First-principles data

BSeBr (Pnma) | DFT-r2SCAN | unit cell volume (Z = 4) 326.3 Å³
intermetallic Mo2RuIr5Al4 (I4/mmm) | DFT-r2SCAN | unit cell volume 331.1 Å³ | number of atoms in the cell 24
SrBi2TiO6 (R32) | SevenNet-l3i5 (machine-learned potential) | cell volume V (hexagonal axes) 496.2 Å³ | number of atoms in the cell 30
KF (Fm-3m) | DFT-PBEsol | volume of the conventional unit cell 149.4 Å³ | number of atoms in the cell 8
Pb3S2Te (P-3m1) | optPBE-vdW | conventional cell volume 360.7 Å³ | number of formula units Z 2
intermetallic Re2Ni2Os (Ama2) | DFT-r2SCAN | conventional cell volume 257.0 Å³ | number of atoms in the cell 20
lutetium nickel fluoride (LuNiF6) (R-3) | DFT-PBEsol | volume of the unit cell (hexagonal axes) 335.6 Å³ | number of atoms in the cell 24
BiPtPdSc2Sb (I2_12_12_1) | DFT-HSE06 | unit cell volume (Z = 4) 523.7 Å³
SrPtSn (P-62m) | DFT-PBEsol | unit cell volume (9 atoms) 210.8 Å³ | volume per atom 23.42 Å³
double perovskite RuYbBa2O6 | DFT-PBEsol | unit-cell volume 560.5 Å³ | number of atoms in the cell 40 | volume per atom 14.01 Å³
lithium platinum boride (Li2Pt3B) (P4_332) | SCAN | volume of the conventional unit cell 305.5 Å³ | number of formula units Z 4
iron silicide (Fe5Si3) (P6_3/mcm) | DFT-r2SCAN | volume of the conventional unit cell (16 atoms) 182.7 Å³
Ga2AlSb3 (P3m1) | DFT-PBE | volume of the unit cell (12 atoms) 360.7 Å³
intermetallic LaCoAl4 (Pmma) | DFT-r2SCAN | cell volume 217.1 Å³ | number of atoms in the cell 12 | volume per atom 18.09 Å³
cubic perovskite NbBaO3 (Pm-3m) | DFT-r2SCAN | cell volume V (5 atoms) 68.92 Å³
magnesium nickel hydride (MgNi11H6) (P-3m1) | DFT-PBE | volume of the unit cell 148.1 Å³ | number of formula units Z 1
Ta2RuV2N5 (P3m1) | DFT-PBEsol | conventional cell volume (10 atoms) 96.59 Å³
copper fluoride (CuF3) (C2/m) | r2SCAN+D3(BJ) | cell volume 192.2 Å³ | number of formula units Z 4
intermetallic Ti2VCu (P4_2/mmc) | OFR2 | unit-cell volume (Z = 2) 113.5 Å³
GaAuOS (P3m1) | DFT-PBE | unit cell volume (4 atoms) 69.72 Å³ | volume per atom 17.43 Å³
NiAg2Al3 (P4/mmm) | DFT-PBE | unit-cell volume (Z = 1) 90.58 Å³ | volume per atom 15.10 Å³
ReVSTe3 (P3m1) | PBE+D3(BJ) | conventional cell volume (Z = 1) 126.8 Å³
intermetallic Ti2W (P-3m1) | DFT-r2SCAN | unit-cell volume (Z = 1) 48.87 Å³ | volume per atom 16.29 Å³
HfTeHI (R3m) | rVV10 | cell volume (hexagonal axes, Z = 3) 279.2 Å³
intermetallic Pd6Au5Ag (P2/m) | DFT-r2SCAN | conventional cell volume (Z = 1) 193.5 Å³
2H-BaCoO3 (P63/mmc) | PET-OMat-S (machine-learned potential) | conventional cell volume (Z = 2) 136.2 Å³ | volume per atom 13.62 Å³
intermetallic LiMgAl4 (F-43m) | MACE-MPA-0 (machine-learned potential) | volume of the conventional unit cell (24 atoms) 446.9 Å³
Pt2Ga3 (P-3m1) | DFT-r2SCAN | cell volume (10 atoms) 164.3 Å³ | volume per atom 16.43 Å³
platinum phosphide (Pt5P2) (C2/c) | DFT-r2SCAN | unit cell volume 432.9 Å³ | number of formula units Z 4
niobium cobalt platinum silicide (Nb4CoPt3Si4) (Pm) | MACE-MPA-0 (machine-learned potential) | unit cell volume (12 atoms) 177.7 Å³ | volume per atom 14.81 Å³
SrBiSeS (R3m) | PET-OMat-S (machine-learned potential) | volume of the unit cell (hexagonal axes, Z = 3) 346.9 Å³ | volume per atom 28.91 Å³
alpha-quartz SiO2 (P3121) | DFT-PBEsol | unit-cell volume (9 atoms) 116.1 Å³